HSE06@PBE gives In2AlGaN4 [Pm] (2 + 2 superlattice) a computed bandgap of 1.97 eV. r2SCAN+rVV10 predicts that rhombohedral RbNa5As2 [#166] has a computed bandgap of 0.43 eV.